When trigonal TlGaUBr6 [P-31c] is calculated with r²SCAN+U, the electric field gradient (EFG) V_zz at thallium nuclei is 1.73 ×10²¹ V/m², the thallium electric field gradient (EFG) asymmetry parameter is 0.00, the electric field gradient (EFG) V_zz at gallium nuclei is 0.50 ×10²¹ V/m², the gallium electric field gradient (EFG) asymmetry parameter is 0.00, the magnitude of C_Q(Ga) is 2.05 MHz and the highest ν_NQR(Ga) is 1.03 MHz.
When orthorhombic cesium iodate [Pmn21] is calculated with DFT-r2SCAN, the electric field gradient (EFG) V_zz at cesium nuclei is 2.79 ×10²¹ V/m², the cesium electric field gradient (EFG) asymmetry parameter is 0.53, the magnitude of C_Q(Cs) is 0.232 MHz, the highest ν_NQR(Cs) is 0.048 MHz, the electric field gradient (EFG) V_zz at iodine nuclei is -52.4 ×10²¹ V/m² and the iodine electric field gradient (EFG) asymmetry parameter is 0.00.
We ran DFT-r2SCAN on hexagonal ScIrGe [P-62m] and found that its electric field gradient (EFG) V_zz at scandium nuclei is -1.01 ×10²¹ V/m², its scandium electric field gradient (EFG) asymmetry parameter is 0.35, its magnitude of C_Q(Sc) is 5.35 MHz and its highest ν_NQR(Sc) is 1.13 MHz.
We ran r²SCAN+rVV10 on triclinic GaSe2 [P-1] and found that its electric field gradient (EFG) V_zz at gallium nuclei is -6.96 ×10²¹ V/m², its gallium electric field gradient (EFG) asymmetry parameter is 0.45, its magnitude of C_Q(Ga) is 28.8 MHz and its highest ν_NQR(Ga) is 14.9 MHz.
When hexagonal MgAu5 [P-62m] is calculated with DFT-r2SCAN, the electric field gradient (EFG) V_zz at magnesium nuclei is -0.19 ×10²¹ V/m², the magnesium electric field gradient (EFG) asymmetry parameter is 0.00, the magnitude of C_Q(Mg) is 0.904 MHz and the highest ν_NQR(Mg) is 0.271 MHz.
We ran DFT-r2SCAN on hexagonal Zr3NiIrAuAl3 [P-6] and found that its electric field gradient (EFG) V_zz at zirconium nuclei is 4.70 ×10²¹ V/m², its zirconium electric field gradient (EFG) asymmetry parameter is 0.09, its magnitude of C_Q(Zr) is 20.0 MHz, its highest ν_NQR(Zr) is 5.99 MHz, its electric field gradient (EFG) V_zz at nickel nuclei is 2.58 ×10²¹ V/m² and its nickel electric field gradient (EFG) asymmetry parameter is 0.00.
When Sc4PdAgZn2 [R-3m] is calculated with DFT-r2SCAN, the electric field gradient (EFG) V_zz at palladium nuclei is 1.51 ×10²¹ V/m², the palladium electric field gradient (EFG) asymmetry parameter is 0.00, the magnitude of C_Q(Pd) is 24.0 MHz, the highest ν_NQR(Pd) is 7.21 MHz, the electric field gradient (EFG) V_zz at silver nuclei is -1.11 ×10²¹ V/m² and the silver electric field gradient (EFG) asymmetry parameter is 0.00.
We ran DFT-r2SCAN on V5Si [Cmmm] and found that its electric field gradient (EFG) V_zz at silicon nuclei is 0.16 ×10²¹ V/m² and its silicon electric field gradient (EFG) asymmetry parameter is 0.59.